We ran PET-OMat-S (machine-learned potential) on CuFePb (No. 129) and found that its conventional cell volume is 103.3 Å³ and its number of atoms in the cell is 6.